Formula & Case & Functional & in-plane transverse strain [%] \\
\hline
NbSe2Cl2 & ultrathin sheet, uniaxial strain of +2% in the sheet plane, transverse to the shortest primitive vector & hybrid DFT (HSE06) & -0.895 \\
Ge2SeTe & ultrathin sheet, uniaxial ε = +3% along the shortest lattice translation & DFT (PBEsol) & -1.822 \\